Computed values

When Li_i diffusion in corundum Al2O3 (charge state +1) is calculated with DFT-HSE06, the (0 0 1) in-plane migration barrier is 2.50 eV.